Computed values

According to r2SCAN meta-GGA, MgSi₂₃ (Pm3̄n, no. 223) has a shear modulus μ of 49.7 GPa, a modulus of elasticity of 124 GPa, a Poisson's ratio of 0.24, a mass density of 2.10 g cm⁻³, an incompressibility K of 80.9 GPa and a universal anisotropy factor AU of 0.02.
According to r2SCAN meta-GGA, CaBi2RuO8 (P2/m) has a shear modulus μ of 64.1 GPa, a modulus of elasticity of 166 GPa, a Poisson's ratio of 0.29, a mass density of 7.09 g cm⁻³, an incompressibility K of 132 GPa and a universal anisotropy factor AU of 1.9.
At the r2SCAN meta-GGA level, BaY(BO3)2 (R-3) shows a shear modulus μ of 27.4 GPa, a modulus of elasticity of 73.4 GPa, a Poisson's ratio of 0.34, a mass density of 3.98 g cm⁻³, an incompressibility K of 71.5 GPa and a universal anisotropy factor AU of 2.0.
At the r2SCAN+rVV10 level, C₁₂H₁₀Br₂CdN₄S₂ (C2/c, no. 15) shows a shear modulus μ of 7.9 GPa, a modulus of elasticity of 21.1 GPa, a Poisson's ratio of 0.34, a mass density of 2.39 g cm⁻³, an incompressibility K of 19.0 GPa and a universal anisotropy factor AU of 3.1.
According to r2SCAN meta-GGA, BaYCu2O5 (P4/mmm) has a shear modulus μ of 72.5 GPa, a modulus of elasticity of 187 GPa, a Poisson's ratio of 0.29, a mass density of 6.46 g cm⁻³, an incompressibility K of 142 GPa and a universal anisotropy factor AU of 0.95.
At the r2SCAN+rVV10 level, ZnInBi (F4̄3m, no. 216) shows a shear modulus μ of 10.5 GPa, a modulus of elasticity of 29.4 GPa, a Poisson's ratio of 0.40, a mass density of 8.23 g cm⁻³, an incompressibility K of 51.1 GPa and a universal anisotropy factor AU of 2.3.
At the r2SCAN meta-GGA level, Zr2Zn16In (R3m) shows a shear modulus μ of 65.1 GPa, a modulus of elasticity of 162 GPa, a Poisson's ratio of 0.24, a mass density of 7.74 g cm⁻³, an incompressibility K of 106 GPa and a universal anisotropy factor AU of 0.01.
At the r2SCAN meta-GGA level, Ba2NiSi3 (Fmmm) shows a shear modulus μ of 37.2 GPa, a modulus of elasticity of 92.9 GPa, a Poisson's ratio of 0.25, a mass density of 4.68 g cm⁻³, an incompressibility K of 60.8 GPa and a universal anisotropy factor AU of 0.20.
According to r2SCAN meta-GGA, YGaSi (I4₁md, no. 109) has a shear modulus μ of 57.3 GPa, a modulus of elasticity of 143 GPa, a Poisson's ratio of 0.25, a mass density of 5.25 g cm⁻³, an incompressibility K of 91.8 GPa and a universal anisotropy factor AU of 0.33.
According to r2SCAN+rVV10, NaLiS (P6₃/mmc, no. 194) has a shear modulus μ of 26 GPa and a modulus of elasticity of 63 GPa.
At the r2SCAN meta-GGA level, Ti5IrZn2 (I4/mmm) shows a shear modulus μ of 60.0 GPa, a modulus of elasticity of 158 GPa, a Poisson's ratio of 0.32, a mass density of 7.53 g cm⁻³, an incompressibility K of 143 GPa and a universal anisotropy factor AU of 0.71.
At the r2SCAN meta-GGA level, ordered Cs₁.₅K₀.₅HfO₃ (Ama2, no. 40) shows a shear modulus μ of 20 GPa and a modulus of elasticity of 52 GPa.